formula	symmetry	case	method	calculated widest gap in the density of states around EF [eV]	calculated highest occupied to lowest unoccupied eigenvalue gap [eV]
Mg2CdZnO4	P4mm	Cu-for-Zn substitution, site fraction 1/4	DFT (PBE)	0.233	0.158